DFT results

formula & space group & theory & result \\
\hline
Rb3Sb2Cl9 & P321 & PET-OMAD-S (machine-learned potential) & volume of the conventional unit cell (Z = 1) 450.0 Å³; volume per atom 32.15 Å³ \\
NbWSi & P-62m & r2SCAN & unit cell volume (Z = 3) 138.4 Å³ \\
TlLaSe2 & R-3m & r2SCAN+rVV10 & unit-cell volume (hexagonal axes, 12 atoms) 380.3 Å³ \\
HfTaVN3 & P3m1 & PBEsol & unit cell volume (Z = 1) 60.71 Å³ \\
Y15TiO16(O2)8 & Cm & r2SCAN & unit cell volume 1217 Å³; number of formula units Z 2 \\
WAl & P4/mmm & r2SCAN & unit cell volume 30.53 Å³; number of atoms in the cell 2 \\
delafossite LaCuO2 & R-3m & PBE+D3 & unit-cell volume (hexagonal axes, 12 atoms) 215.9 Å³ \\
Au4MoO4 & P21/c & r2SCAN & unit cell volume (72 atoms) 1054 Å³ \\
ordered In0.75Al0.25Sb0.625As0.375 & Cm & PET-OMat-S (machine-learned potential) & unit cell volume 1028 Å³; number of atoms in the cell 32 \\
IrF4 & Fdd2 & r2SCAN & unit cell volume 512.0 Å³; number of formula units Z 8 \\
wurtzite boron monophosphide & - & r2SCAN & unit cell volume 46.55 Å³; number of atoms in the cell 4 \\
Y4N2S3 & C2/m & r2SCAN+rVV10 & cell volume 378.4 Å³; number of formula units Z 2; volume per atom 21.02 Å³ \\
BaSrZrTiO6 & Pmmm & PBEsol & unit cell volume 133.1 Å³; number of formula units Z 1 \\
IrPtBi6 & C2/m & r2SCAN+rVV10 & cell volume 932.5 Å³; number of atoms in the cell 32 \\
MgIn2Sn3 & Cmmm & r2SCAN & unit cell volume 318.8 Å³; number of atoms in the cell 12 \\
Ca3AsBrCl2 & P4/mmm & revTPSS & unit cell volume 197.2 Å³; number of formula units Z 1; volume per atom 28.17 Å³ \\